CsAu₃Se₂ (P3̄m1, #164)
functional: r2SCAN+rVV10
cell volume: 175.8 Å³
number of formula units Z: 1

ZrTiNb2S8 (C2/m)
functional: r²SCAN
unit cell volume (24 atoms): 506.4 Å³
volume per atom: 21.10 Å³

Ba₃Gd₄O₉ (R32, #155)
functional: r²SCAN
cell volume (hexagonal axes, 48 atoms): 850.1 Å³
volume per atom: 17.71 Å³

AlMoO₄ (Cmmm, #65)
functional: r2SCAN+U
unit cell volume: 120.0 Å³
number of atoms in the cell: 12

In₂PAs (P4̄m2, #115)
functional: PBE+D4
volume of the unit cell: 215.7 Å³
number of formula units Z: 2

Rb2CaThTe4 (P2/m)
functional: PBEsol
unit-cell volume (8 atoms): 304.0 Å³
volume per atom: 38.00 Å³

Ca3Ag2Zn (Cmmm)
functional: LDA
conventional cell volume: 271.9 Å³
number of atoms in the cell: 12

SrLaCuGa (F4̄3m, #216)
functional: PET-MAD-S 1.6 (machine-learned potential)
cell volume: 419.8 Å³
number of atoms in the cell: 16

Pt2SnS6 (P3m1)
functional: r2SCAN+rVV10
unit cell volume (Z = 1): 184.0 Å³

bcc elemental iron
functional: CHGNet 0.3.0 (machine-learned potential)
cell volume V: 23.08 Å³
number of atoms in the cell: 2

MgSn₅O₆ (Pmm2, #25)
functional: MACE-MPA-0+D3(BJ) (machine-learned potential)
unit cell volume (12 atoms): 215.0 Å³

Y₂CrMoCSi₂ (Cm, #8)
functional: PET-OMat-S (machine-learned potential)
volume of the unit cell (Z = 2): 234.1 Å³

Nb₃C₂ (R3̄c, #167)
functional: PET-OMAD-S (machine-learned potential)
volume of the conventional unit cell (hexagonal axes, Z = 6): 381.9 Å³

CsGaNpBr6 (P312)
functional: r2SCAN+rVV10
cell volume (Z = 1): 369.1 Å³

YSc₂Al₂N₅ (I4mm, #107)
functional: PBEsol
volume of the conventional unit cell: 220.2 Å³
number of formula units Z: 2

Cu₂TiSeTe₂ (Cmc2₁, #36)
functional: PBEsol
unit cell volume (Z = 4): 490.0 Å³
volume per atom: 20.42 Å³

Ti₄GeSi (P4/mcc, #124)
functional: PBEsol
unit cell volume: 185.5 Å³
number of atoms in the cell: 12

Mg₃TlInGa₃ (C2, #5)
functional: MACE-MPA-0 (machine-learned potential)
cell volume (16 atoms): 351.6 Å³
volume per atom: 21.98 Å³

C₂N₂S (Cm, #8)
functional: r2SCAN+D4
cell volume V (10 atoms): 195.7 Å³

LaSc₆InN₈ (C2/m, #12)
functional: PET-OMAD-S (machine-learned potential)
cell volume (32 atoms): 391.8 Å³

Zr₄V₂C₃ (P31m, #157)
functional: SCAN
unit cell volume: 133.9 Å³
number of formula units Z: 1

RbAuBrCl₂ (C2/m, #12)
functional: r2SCAN+rVV10
conventional cell volume (20 atoms): 596.4 Å³
volume per atom: 29.82 Å³

Hf₃S₄Se₂ (P3m1, #156)
functional: PBE+D3(BJ)
unit-cell volume (9 atoms): 201.9 Å³
volume per atom: 22.43 Å³

Mg₅Pt₃ (Cmmm, #65)
functional: PBEsol
volume of the unit cell: 261.9 Å³
number of formula units Z: 2